First-principles data

r²SCAN + spin-orbit coupling predicts that conduction electrons in GeIr2Se5 (#10) (remark: The undoped crystal's own electrons and holes change the coefficient by 10 μV/K or more up to 10¹⁸ per cm³ at 600 K and up to 10¹⁹ at 900 K, and the second set's often at heavier doping and lower temperature too. Those values hang on the gap, and on giving electrons and holes the same relaxation time. r2SCAN usually makes a gap too narrow. HSE06 gives these bands a gap of 1.30 eV) has a thermopower S with 1e+18 carriers/cm³ at 600 K of -584 uV/K, a thermopower S with 1e+19 carriers/cm³ at 600 K of -396 uV/K, a thermopower S with 1e+20 carriers/cm³ at 600 K of -201 uV/K and a thermopower S with 1e+21 carriers/cm³ at 600 K of -63 uV/K. r²SCAN + spin-orbit coupling predicts that hole carriers in BeCdGe2P4 (#82) has a thermopower S with 1e+18 carriers/cm³ at 600 K of 596 uV/K, a thermopower S with 1e+19 carriers/cm³ at 600 K of 400 uV/K, a thermopower S with 1e+20 carriers/cm³ at 600 K of 220 uV/K and a thermopower S with 1e+21 carriers/cm³ at 600 K of 97 uV/K.